DFT results

| Formula | Symmetry | System | Theory | Remark | Result | observed |
|---|---|---|---|---|---|---|
| Cu₂S₃SeSiZn | Cm, monoclinic | T = 600 K | r2SCAN | - | ω at 50% κph accumulation 35 1/cm; ω at 90% κph accumulation 65 1/cm | - |
| I₄KRb₂Tl | P2/m, monoclinic | neutral lithium interstitial defect, supercell of 32 atoms | HSE06 | - | largest host-atom relaxation distance 1.390 Å | - |
| LiRu₆Sb₃SnTi₄ | R3m, rhombohedral | nonmagnetic calculation | r2SCAN+rVV10 | - | volume per atom 15.9 Å³/atom | - |
| F₅GaHf | C2/c, monoclinic | - | r2SCAN | - | per-atom electron population of the occupied F(2p) states 5.5; VBM-referenced center of mass of the occupied F 2p partial DOS -4.50 eV | - |
| CaMgSe2 | R-3m | Al on Mg's site, in the growth that favours it most | r2SCAN with HSE06 band edges | - | formation energy for EF in the middle of the band gap 0.64 eV | - |
| H₃NiO₇SY | Pnma, orthorhombic | - | r2SCAN+U | - | effective mass of holes in the b direction 4.4 m₀; c-axis hole effective mass 27 m₀; effective mass of holes in the a direction 30 m₀ | - |
| O₆Sc₅ | C2/m, monoclinic | - | r2SCAN | - | single-crystal elastic constant C44 118 GPa; single-crystal elastic constant C55 120 GPa; single-crystal elastic constant C66 106 GPa; single-crystal elastic constant C15 -16.2 GPa; single-crystal elastic constant C25 21.7 GPa; single-crystal elastic constant C35 1.0 GPa | - |
| Fe(110) in contact with C(0001) (graphite structure) | - | - | r2SCAN+rVV10 | this method failed its lab check | interfacial cleavage energy 0.74 J/m²; work of adhesion (limited to the metal's work of cohesion) 0.74 J/m²; θc 138 deg | Fe on C (graphite): work of adhesion = 3.62 J/m² (1823 K, liquid metal, carbon-free melt, non-equilibrium contact) |
| Li₆TiY₂ | P6/mmm, hexagonal | - | r2SCAN | doubtful: it includes the strain energy of another functional's geometry | formation energy 0.27 eV/atom | - |
| RbScSe₂ | P6₃/mmc, hexagonal | - | r2SCAN+rVV10 | - | conduction-band effective mass parallel to the ab plane 0.64 m₀; electron effective mass me* along the c direction 0.94 m₀ | - |
| Ca₃MgZn | Cmcm, orthorhombic | - | r2SCAN | - | plasma frequency 4.38 eV; root-mean-square Fermi velocity 5.21 ×10⁵ m/s; ρ0λ product 14.4 ×10⁻¹⁶ Ω m²; minimum plasma frequency 3.95 eV; Drude plasma energy (maximum over directions) 4.61 eV; product of bulk resistivity and mean free path (ρ0λ) along the optimal axis 13.4 ×10⁻¹⁶ Ω m² | - |
| I41/a SrZnF4(001) on F-43m GaAs(100) | - | - | r2SCAN+rVV10 | - | work of separation (WoS) 0.805 J/m²; minimum atom–atom distance between film and substrate 2.09 Å; interfacial dipole shift -1.84 eV | - |